The 237Np Mössbauer spectrum of Rb2Y2NpO6 (C2/m) was studied in DFT (r2SCAN), where its isomer shift (IS) at the Np site relative to NpAl2 equals -7 mm/s.
The 237Np Mössbauer spectrum of Ac6NpO12 (R-3) was studied in DFT (r2SCAN), where its isomer shift (IS) at the Np site relative to NpAl2 equals -59 mm/s.
The 237Np Mössbauer spectrum of CaMgNp2O8 (Cmmm) was studied in DFT (r2SCAN), where its isomer shift (IS) at the Np site relative to NpAl2 equals -56 mm/s.
Within DFT (r2SCAN), the 237Np Mössbauer spectrum of K2NaNpCl6 (P21/c) is found to have an isomer shift (IS) at the Np site relative to NpAl2 of 29 mm/s.